Simulation summary

At the r2SCAN level, Ho5Tl4 (P63/mcm) shows a cell volume (18 atoms) of 488.5 Å³.
At the LDA level, cubic F6GaKRb2 (Fm-3m) shows a unit cell volume of 632.0 Å³ and a number of formula units Z of 4.
According to revPBE+D3(BJ), ZnSnPAs (Pmm2) has a cell volume V (Z = 1) of 93.33 Å³ and a volume per atom of 23.33 Å³.
According to PBEsol, cubic InN (F-43m) has a conventional cell volume of 124.0 Å³ and a number of atoms in the cell of 8.